With DFT (r2SCAN), we obtain for Fe7Zr6 (space group R-3m) a net moment of 0.0 μB per atom.

Calculations on TlPtS2O8 (space group C2/m) with DFT (r2SCAN) yield a net moment of 0.0 μB per atom.

With DFT (r2SCAN), we obtain for Ta9Os8AuSn3Sb6 (space group P31m) a net moment of 0.0 μB per atom.

Calculations on Ti3Mn2N5 (space group R-3m) with DFT (r2SCAN) yield a net moment of 0.0 μB per atom.